Calculated properties

compound  space group  system  functional  remark  result
intermetallic CaNi12  #139  -  r²SCAN  -  Bader volume averaged over Ca sites 11.7 Å³; Bader volume averaged over Ni sites 11.9 Å³
amorphous Se-Sb-Ge (32 at.% Sb and 5 at.% Ge, balance Se)  -  -  r2SCAN+rVV10  a learned potential made the glass  density 5.07 g/cm^3
h-gallium(II) telluride  -  -  r2SCAN+rVV10  -  electric field gradient (EFG) V_zz at gallium nuclei -7.87 ×10²¹ V/m²; EFG asymmetry parameter η at the Ga site 0.00; Ga NQCC (absolute value) 32.6 MHz; highest nuclear quadrupole resonance frequency of gallium 16.3 MHz; electric field gradient (EFG) V_zz at tellurium nuclei -16.8 ×10²¹ V/m²; EFG asymmetry parameter η at the Te site 0.00
Sr4PtO6  R-3c  -  r²SCAN  -  a-axis thermal pressure coefficient at room temperature 3.6 MPa/K; b-axis thermal pressure coefficient at room temperature 3.6 MPa/K; ∂P_c/∂T at constant strain at room temperature 3.7 MPa/K
intermetallic PdCuZn2  #123  -  AM05  without LO-TO splitting  maximum zone-center phonon frequency (no LO-TO splitting) 225 cm^-1
amorphous Co-Fe-B (33 at.% Fe and 23 at.% B, balance Co)  -  -  r²SCAN  a learned potential made the glass  density 7.84 g/cm^3
vanadium monotelluride  #129  temp. 600 K  r2SCAN+rVV10  -  lattice thermal conductivity κ_L 4.2 W/(m·K); monoisotopic lattice thermal conductivity 4.3 W/(m·K); κ_L at 100 nm grain size 3.2 W/(m·K); lattice contribution to the thermal diffusivity 2.6 mm²/s; constant-volume heat capacity 1.60 MJ/(m³ K); anharmonic phonon linewidth as a percentage of phonon frequency (weighted by heat capacity) 1.7
ordered Mg0.5Zn2.5Au2  #12  -  r²SCAN  -  plasma energy ħω_p 7.53 eV; rms band velocity at the Fermi level 12.1 ×10⁵ m/s; bulk resistivity × electron mean free path 11.0 ×10⁻¹⁶ Ω m²; minimum plasma frequency 7.12 eV; maximum plasma energy ħω_p 8.27 eV; figure of merit ρλ along the optimal transport axis 9.39 ×10⁻¹⁶ Ω m²
SrNiH6  R-3m  -  PBEsol  -  K_0 41 GPa
intermetallic YMgNi4Sn2  #166  -  r²SCAN  -  plasma energy ħω_p 5.06 eV; rms band velocity at the Fermi level 5.03 ×10⁵ m/s; bulk resistivity × electron mean free path 10.3 ×10⁻¹⁶ Ω m²; minimum plasma frequency 4.30 eV; maximum plasma energy ħω_p 5.39 eV; figure of merit ρλ along the optimal transport axis 9.04 ×10⁻¹⁶ Ω m²
ZrAuPO5  #15  -  SevenNet-l3i5 (machine-learned potential)  without LO-TO splitting  maximum zone-center phonon frequency (no LO-TO splitting) 1012 cm^-1
AuCs4ICl2  #139  -  r2SCAN+rVV10 shifted to the HSE06 gap  -  optical absorption edge at 1 μm⁻¹ (direct transitions only) 3.91 eV; theoretical absorption onset relative to the band gap 0.00 eV; optical absorption edge at 10 μm⁻¹ (direct transitions only) 3.96 eV; direct absorption coefficient at 589 nm 0.00 per μm; ideal solar conversion efficiency of a 0.5 micron thick PV cell without phonon-assisted absorption 0.1 %
cesium cadmium vanadium bromide (Cs2CdVBr6)  #225  -  HSE06  -  largest sphere-integrated V moment magnitude 2.61 μ_B
lithium silver palladium chloride (LiAgPdCl6)  #102  -  r²SCAN  -  n-type DOS effective mass 1.7 mₑ; 300 K effective density of conduction-band states N_C 5.4e+19 cm⁻³; gap to the next-higher conduction band 0.00 eV; valence-band hole effective mass 3.1 mₑ; m*_DOS,h 10 mₑ; hole effective density of states (Nv) at room temperature 8.3e+20 cm⁻³
BN  F-43m  Mg on B's site next to S on N's site  HSE06  -  spin magnetic moment in the +1 charge state 1 μ_B; spin magnetic moment in the 0 charge state 0 μ_B
intermetallic BaMg4Ag2  #166  -  r²SCAN  -  mean Bader effective charge Q_B of Ba 1.21 e; mean Bader effective charge Q_B of Mg 1.19 e; mean Bader effective charge Q_B of Ag -2.99 e